Simulation summary

We ran r²SCAN+rVV10 on the Nb$_4$AlC$_3$ (0001) [P6$_3$/mmc]/SrCl$_2$ (111) [Fm$\bar{3}$m] interface and found that its shortest distance across the interface is 2.66 angstrom and its interfacial dipole shift is 1.25 eV.

We ran r²SCAN+rVV10 on the YB$_{12}$ (111) [Fm$\bar{3}$m]/Rb$_2$Te (111) [Fm$\bar{3}$m] interface and found that its shortest distance across the interface is 3.22 angstrom.

When the NbB (010) [Cmcm]/KDyS$_2$ (10$\bar{1}$4) [R$\bar{3}$m] interface is calculated with r²SCAN+rVV10, the shortest distance across the interface is 2.51 angstrom and the interfacial dipole shift is 1.31 eV.

We ran r²SCAN+rVV10 on Fd-3m ScNi2(100) on Pmn21 AgCd2GaS4(100) and found that its shortest distance across the interface is 2.22 angstrom and its interfacial dipole shift is -1.19 eV.

When the PtTe (0001) [R$\bar{3}$m]/HfO$_2$ (10$\bar{1}$) [P2$_1$/c] interface is calculated with r²SCAN+rVV10, the shortest distance across the interface is 2.73 angstrom and the interfacial dipole shift is -0.42 eV.

We ran r²SCAN+rVV10 on the CuS$_2$ (110) [Pa$\bar{3}$]/Na$_2$Te (110) [Fm$\bar{3}$m] interface and found that its shortest distance across the interface is 2.46 angstrom and its interfacial dipole shift is 1.59 eV.

When the W$_2$C (101) [Pbcn]/TlBiS$_2$ (0001) [R$\bar{3}$m] interface is calculated with r²SCAN+rVV10, the shortest distance across the interface is 2.35 angstrom.

When Im-3m K(100) on Cm AlGa3N4(010) [wurtzite (11-20)] is calculated with r²SCAN+rVV10, the shortest distance across the interface is 2.58 angstrom and the interfacial dipole shift is -1.80 eV.

When the MnAs (10$\bar{1}$1) [P6$_3$/mmc]/HfS$_2$ (0001) [P$\bar{3}$m1] interface is calculated with r²SCAN+rVV10, the shortest distance across the interface is 2.38 angstrom and the interfacial dipole shift is -1.73 eV.

We ran r²SCAN+rVV10 on the LaAlO$_3$ (01$\bar{1}$2) [R$\bar{3}$c]/SrWO$_4$ (001) [I4$_1$/a] interface and found that its shortest distance across the interface is 2.38 angstrom.

We ran r²SCAN+rVV10 on Pnma Cr3C2(001) on P42/mnm SnO2(100) and found that its shortest distance across the interface is 1.66 angstrom and its interfacial dipole shift is -1.33 eV.

We ran r²SCAN+rVV10 on Fm-3m Au(111) on R-3m Bi2Te3(0001) and found that its shortest distance across the interface is 2.75 angstrom and its interfacial dipole shift is 0.812 eV.

When Fd-3m YPt2(110) on Pnma YAlO3(001) is calculated with r²SCAN+rVV10, the shortest distance across the interface is 2.17 angstrom and the interfacial dipole shift is 0.357 eV.

When the NbP (001) [I4$_1$md]/LiGa (100) [Fd$\bar{3}$m] interface is calculated with r²SCAN+rVV10, the shortest distance across the interface is 2.44 angstrom.

When the YB$_2$ (10$\bar{1}$1) [P6/mmm]/LaYO$_3$ (100) [Pnma] interface is calculated with r²SCAN+rVV10, the shortest distance across the interface is 1.46 angstrom and the interfacial dipole shift is 1.38 eV.

We ran r²SCAN+rVV10 on the LiPd (0001) [P$\bar{6}$m2]/GaPO$_4$ (10$\bar{1}$0) [P3$_1$21] interface, lattice match 3 and found that its shortest distance across the interface is 1.83 angstrom and its interfacial dipole shift is -0.361 eV.

When the Ga (001) [Cmce]/K$_2$PdCl$_6$ (111) [Fm$\bar{3}$m] interface is calculated with r²SCAN+rVV10, the shortest distance across the interface is 2.29 angstrom and the interfacial dipole shift is -1.66 eV.

We ran r²SCAN+rVV10 on the TaN (10$\bar{1}$0) [P$\bar{6}$2m]/FeCo (110) [Pm$\bar{3}$m] interface and found that its shortest distance across the interface is 1.92 angstrom.

When the HfN (100) [Fm$\bar{3}$m]/CuInTe$_2$ (001) [I$\bar{4}$2d] interface is calculated with r²SCAN+rVV10, the shortest distance across the interface is 2.86 angstrom and the interfacial dipole shift is -3.25 eV.

When the MoO$_2$ (001) [P4$_2$/mnm]/Zr$_3$GeO$_8$ (001) [I$\bar{4}$2m] interface is calculated with r²SCAN+rVV10, the shortest distance across the interface is 2.03 angstrom and the interfacial dipole shift is -0.97 eV.

When the IrGe$_4$ (10$\bar{1}$1) [P3$_1$21]/Ba$_3$P$_4$ (100) [Fdd2] interface is calculated with r²SCAN+rVV10, the shortest distance across the interface is 2.51 angstrom.

We ran r²SCAN+rVV10 on Pm-3m NbO(110) on Pn-3m Cu2O(110) and found that its shortest distance across the interface is 2.04 angstrom.

When Cmcm CaAg(010) on C2/c Y2SiO5(11-1) is calculated with r²SCAN+rVV10, the shortest distance across the interface is 2.21 angstrom and the interfacial dipole shift is 1.07 eV.

When the W (100) [Im$\bar{3}$m]/OsAl$_2$ (001) [I4/mmm] interface is calculated with r²SCAN+rVV10, the shortest distance across the interface is 2.75 angstrom and the interfacial dipole shift is 0.566 eV.